Calculated properties

## intermetallic Zr2VMn3 (space group R-3m)
r²SCAN+SOC results
μ_orb of V (spins ∥ c): -0.037 μ_B
local orbital moment on V for spin quantisation along the a axis: -0.024 μ_B